Simulation summary

GeSi₃ (No. 115) was studied in GFN1-xTB (tight binding), where its volume of the conventional unit cell equals 90.21 Å³, its number of formula units Z equals 1 and its volume per atom equals 22.55 Å³.
Ta2NbC3 (P-6m2) was studied in PET-OMAD-S (machine-learned potential), where its volume of the conventional unit cell (Z = 1) equals 67.95 Å³ and its volume per atom equals 11.32 Å³.